First-principles data

GaBAs2 (No. 115) was studied in r²SCAN, where its cell volume V equals 72.15 Å³ and its number of formula units Z equals 1.

Within r²SCAN, ScHf2Fe6 (I41/amd) is found to have a cell volume V of 521.6 Å³ and a number of atoms in the cell of 36.

Within PET-OMat-S (machine-learned potential), Al4NAs3 (No. 25) is found to have a cell volume V of 155.8 Å³ and a number of formula units Z of 1.

Within r2SCAN+U, CsFeTiO4 (F-43m) is found to have a cell volume V of 605.4 Å³, a number of formula units Z of 4 and a volume per atom of 21.62 Å³.